DFT results

compound  space group  system  functional  remark  result  experimental value
CuZn2SeO6  C2/c, No. 15  -  r²SCAN+U  -  computed band gap 1.53 eV  -
La16CuNi7O32  P-1  -  r²SCAN+U  -  volume 13.7 Å³/atom  -
SnVSe4  C2/m  -  HSE06  -  computed band gap 0.00 eV  -
B8 BaO  -  free holes  r²SCAN + spin-orbit coupling  -  Seebeck coefficient at 600 K (doping 1e+18 per cm³) 811 μV/K; Seebeck coefficient at 600 K (doping 1e+19 per cm³) 613 μV/K; Seebeck coefficient at 600 K (doping 1e+20 per cm³) 416 μV/K; Seebeck coefficient at 600 K (doping 1e+21 per cm³) 228 μV/K  -
CaAl2Te4  Cccm  -  r2SCAN  -  mean electronic relative permittivity 6.906; long-wavelength refractive index (mean over directions) 2.628  -
YPd2P2  P4/nmm, No. 129  -  PET-OMat-S (machine-learned potential)  -  energy of formation -0.91 eV/atom  -
C  Fd-3m  interstitial F  HSE06  -  transition level above valence band (+1/0) 3.60 eV; transition level below conduction band (+1/0) 1.71 eV  -
wurtzite LiBr  P63mc, No. 186  -  HSE06  -  computed band gap 6.15 eV  LiBr (NaCl structure, Fm-3m): band gap = 7.6 eV
RbMnBr2Cl  R-3m, No. 166  -  HSE06  -  sizes of the largest moments within atomic spheres (Mn) 4.53 μB  -
ordered Fe3Si0.75Ge0.25  Pm-3m, No. 221  -  MS2  doubtful: the cells may be in different spin or electronic states, so their differences needn't come from the stated change  net moment 1.00 μB/atom  -
MgSc2SnO6  R3, No. 146  under an applied pressure of 12 GPa  PBEsol  without LO-TO splitting  top optical phonon 684 cm-1  -
Sc4SbAsSe2  P2/m  121Sb Mössbauer spectrum  r2SCAN  -  isomer shift against InSb (Sb) 1.52 mm/s; quadrupole coupling (Sb) -0.49 mm/s; field gradient Vzz (Sb) 1.12 ×10²¹ V/m²; field gradient's asymmetry (Sb) 0.87  -